Compound; Symmetry; Method; Remark; Result
Ca4GeTe5; I4; PBEsol; -; volume of the conventional unit cell (20 atoms) 607.5 Å³
Au4UTh; P6/mmm; r2SCAN; -; "volume of the conventional unit cell 133.3 Å³; number of atoms in the cell 6"
CaAsO2Cl; P21/m; r2SCAN; -; "unit-cell volume (10 atoms) 179.1 Å³; volume per atom 17.91 Å³"
AlIn3As2Sb2; Cmm2; PBEsol+D3(BJ); -; "cell volume V 462.9 Å³; number of formula units Z 2"
Cd2SSe; P-4m2; WC; -; "unit cell volume 210.3 Å³; number of formula units Z 2"
alpha-cristobalite GeO2; P41212; PBEsol; doubtful; unit-cell volume (12 atoms) 178.2 Å³
NbO2I; Pnma; r2SCAN+rVV10; -; "volume of the conventional unit cell 308.8 Å³; number of formula units Z 4"
Ti3Zr2Pb4BaO15; Pm; r2SCAN; -; unit cell volume (25 atoms) 342.5 Å³